r2SCAN+U run on rhombohedral CrTi(BO3)2 [R-3] finished: unit-cell volume (hexagonal axes, 30 atoms) = 272.4 Å³
r2SCAN meta-GGA run on orthorhombic hafnium tin oxide HfSn11O24 [Pmmm] finished: unit cell volume = 437.0 Å³, number of atoms in the cell = 36